Computed values

When oxygen-site chlorine (site 3 of 3) in NbCsP₂O₈ [C2/m, monoclinic] (on 1 of 24 sublattice sites) is calculated with PBEsol+DMFT, the maximum long-time d-shell magnetic moment in the paramagnetic phase is 0.892 μB and the instantaneous d-shell moment (maximum over sites) is 1.525 μB.

We ran PBEsol+DMFT on Mo₂WTaS₈ [Pm, monoclinic] and found that its maximum long-time d-shell magnetic moment in the paramagnetic phase is 0.134 μB and its instantaneous d-shell moment (maximum over sites) is 1.741 μB.

When MnSn6 [Cmcm] (at 3 GPa) is calculated with PBEsol+DMFT, the maximum long-time d-shell magnetic moment in the paramagnetic phase is 3.336 μB and the instantaneous d-shell moment (maximum over sites) is 3.524 μB.

When Pd₂CaGeSi [P4/nmm, tetragonal] is calculated with PBEsol+DMFT, the maximum long-time d-shell magnetic moment in the paramagnetic phase is 0.020 μB, the instantaneous d-shell moment (maximum over sites) is 0.727 μB and the mass enhancement factor is 1.009.

When ZnCrZr₂ [P4/mmm, tetragonal] is calculated with PBEsol+DMFT, the maximum long-time d-shell magnetic moment in the paramagnetic phase is 0.809 μB, the instantaneous d-shell moment (maximum over sites) is 2.119 μB and the mass enhancement factor is 1.419.

We ran PBEsol+DMFT on FeGeO₂ [P4/nmm, tetragonal] (remark: not the ground state) and found that its maximum long-time d-shell magnetic moment in the paramagnetic phase is 3.816 μB and its instantaneous d-shell moment (maximum over sites) is 3.845 μB.

We ran PBEsol+DMFT on AuPd₂Te₆ [P3̄1m, trigonal] ((0001)-plane biaxial strain: -2.4%) and found that its maximum long-time d-shell magnetic moment in the paramagnetic phase is 0.035 μB, its instantaneous d-shell moment (maximum over sites) is 0.813 μB and its mass enhancement factor is 1.014.

We ran PBEsol+DMFT on a neutral ruthenium monovacancy in AgRuO₃ [Pmmm, orthorhombic] (30-atom supercell) and found that its maximum long-time d-shell magnetic moment in the paramagnetic phase is 1.144 μB and its instantaneous d-shell moment (maximum over sites) is 1.944 μB.

When MoW₃Se₂Te₆ [P3m1, trigonal] is calculated with PBEsol+DMFT, the maximum long-time d-shell magnetic moment in the paramagnetic phase is 0.039 μB and the instantaneous d-shell moment (maximum over sites) is 1.774 μB.

When FePd5Sb [P4/mmm] (-2.25% uniaxial strain along [110], other dimensions held) is calculated with PBEsol+DMFT, the maximum long-time d-shell magnetic moment in the paramagnetic phase is 3.029 μB and the instantaneous d-shell moment (maximum over sites) is 3.124 μB.

We ran PBEsol+DMFT on Pd₃CuSr₂P₄ [P4̄m2, tetragonal] ((001)-plane biaxial strain: -3%) and found that its maximum long-time d-shell magnetic moment in the paramagnetic phase is 0.025 μB, its instantaneous d-shell moment (maximum over sites) is 0.782 μB and its mass enhancement factor is 1.016.

We ran PBEsol+DMFT on dicobalt boride [P6₃/mmc, hexagonal] (lattice parameters set to Pt₂B values) and found that its maximum long-time d-shell magnetic moment in the paramagnetic phase is 0.826 μB, its instantaneous d-shell moment (maximum over sites) is 1.626 μB and its mass enhancement factor is 2.443.

We ran PBEsol+DMFT on L12 Pt₃Mn [Pm3̄m, cubic] and found that its maximum long-time d-shell magnetic moment in the paramagnetic phase is 3.901 μB and its instantaneous d-shell moment (maximum over sites) is 4.016 μB.

When Hg₃Cr [I4/mmm, tetragonal] is calculated with PBEsol+DMFT (remark: not the ground state), the maximum long-time d-shell magnetic moment in the paramagnetic phase is 4.411 μB and the instantaneous d-shell moment (maximum over sites) is 4.477 μB.

We ran PBEsol+DMFT on Al₅AgCo [R3m, rhombohedral] (lattice parameters set to CoCuAl₅ values) and found that its maximum long-time d-shell magnetic moment in the paramagnetic phase is 0.319 μB, its instantaneous d-shell moment (maximum over sites) is 1.391 μB and its mass enhancement factor is 1.380.

When Ta2RuNi [P4/mmm] is calculated with PBEsol+DMFT, the maximum long-time d-shell magnetic moment in the paramagnetic phase is 0.068 μB, the instantaneous d-shell moment (maximum over sites) is 1.493 μB and the mass enhancement factor is 1.117.

When Cr3Au5 [Cmmm] (+3% biaxial strain in the (001) plane, other dimensions held) is calculated with PBEsol+DMFT (remark: not the ground state), the maximum long-time d-shell magnetic moment in the paramagnetic phase is 4.517 μB and the instantaneous d-shell moment (maximum over sites) is 4.575 μB.

When Al₂PtMo [P4/mmm, tetragonal] ((001)-plane biaxial strain: -3%) is calculated with PBEsol+DMFT, the maximum long-time d-shell magnetic moment in the paramagnetic phase is 0.444 μB, the instantaneous d-shell moment (maximum over sites) is 1.772 μB and the mass enhancement factor is 1.360.

When TlPd₂Pt [P4/mmm, tetragonal] is calculated with PBEsol+DMFT, the maximum long-time d-shell magnetic moment in the paramagnetic phase is 0.038 μB, the instantaneous d-shell moment (maximum over sites) is 0.713 μB and the mass enhancement factor is 1.037.

When ZnFe₂MnN [P4/mmm, tetragonal] is calculated with PBEsol+DMFT, the maximum long-time d-shell magnetic moment in the paramagnetic phase is 2.979 μB and the instantaneous d-shell moment (maximum over sites) is 3.272 μB.

When Mo₄W₅Ta [P4/mmm, tetragonal] is calculated with PBEsol+DMFT, the maximum long-time d-shell magnetic moment in the paramagnetic phase is 0.000 μB, the instantaneous d-shell moment (maximum over sites) is 1.718 μB and the mass enhancement factor is 1.030.

We ran PBEsol+DMFT on SrPdP [I41md] (-0.5% uniaxial strain along [100]) and found that its maximum long-time d-shell magnetic moment in the paramagnetic phase is 0.024 μB, its instantaneous d-shell moment (maximum over sites) is 0.667 μB and its mass enhancement factor is 1.017.

When Al₂FeSc₆ [P6̄2m, hexagonal] is calculated with PBEsol+DMFT, the maximum long-time d-shell magnetic moment in the paramagnetic phase is 0.209 μB, the instantaneous d-shell moment (maximum over sites) is 1.779 μB and the mass enhancement factor is 1.035.

When RhHf₅ [C2/m, monoclinic] (lattice parameters set to Ta₅Rh values) is calculated with PBEsol+DMFT, the maximum long-time d-shell magnetic moment in the paramagnetic phase is 0.028 μB, the instantaneous d-shell moment (maximum over sites) is 1.228 μB and the mass enhancement factor is 1.006.